DFT results

[r²SCAN+rVV10] NpO2(NO3)2·3H2O (P-1, No. 2), neptunium-237 Mössbauer spectra: mean isomer shift δ with respect to NpAl2 = -43 mm/s